PBE predicts that Zr4AlC3 (P63/mmc) has a cell volume V of 245.2 Å³, a number of atoms in the cell of 16 and a volume per atom of 15.33 Å³.

RPBE gives B1 indium nitride a cell volume V of 106.9 Å³ and a number of atoms in the cell of 8.

HSE06 gives CsYO2 (P6_3/mmc, no. 194) a cell volume V (Z = 2) of 146.9 Å³ and a volume per atom of 18.36 Å³.

r²SCAN gives BeMn4S5 (P3m1, no. 156) a cell volume V (10 atoms) of 198.6 Å³.

HSE06 gives Fr5CuO2Te (P4/mmm, no. 123) a cell volume V of 363.0 Å³ and a number of atoms in the cell of 9.

rev-vdW-DF2 predicts that BiScSe3 (R3m) has a cell volume V (hexagonal axes, Z = 3) of 395.7 Å³.

r²SCAN gives BaSi2O4(OH)2·2H2O (P21/c) a cell volume V of 699.7 Å³ and a number of atoms in the cell of 68.

PBE gives fcc nickel a cell volume V (4 atoms) of 43.53 Å³.

r²SCAN+rVV10 predicts that Ba2CuO2F (R-3m) has a cell volume V (hexagonal axes, 18 atoms) of 378.2 Å³.

r²SCAN gives Ti5In4Ga (P4/mmm, no. 123) a cell volume V of 182.3 Å³, a number of formula units Z of 1 and a volume per atom of 18.23 Å³.

SevenNet-0 (machine-learned potential) gives SrIrNi (Imma, no. 74) a cell volume V (Z = 4) of 219.7 Å³ and a volume per atom of 18.31 Å³.

r²SCAN+rVV10 gives ErGa (Cmcm, no. 63) a cell volume V of 180.9 Å³, a number of atoms in the cell of 8 and a volume per atom of 22.61 Å³.

LDA gives CsRbSiH6 (F-43m, no. 216) a cell volume V (Z = 4) of 515.8 Å³.

Stillinger-Weber (force field) predicts that HgCd2S2Te (P3m1, no. 156) has a cell volume V (Z = 2) of 330.6 Å³.

r²SCAN gives pyrite-type PtBi2 (Pa-3) a cell volume V of 310.2 Å³ and a number of formula units Z of 4.

r²SCAN gives Ta2V3C4 (C2/m, no. 12) a cell volume V of 191.5 Å³ and a number of atoms in the cell of 18.